DFT-r2SCAN predicts that MgTaRuRh [F4̄3m, No. 216] has a critical temperature for superconductivity with Coulomb parameter μ* = 0.10 of 0.00 K and a critical temperature for superconductivity with Coulomb parameter μ* = 0.16 of 0.00 K.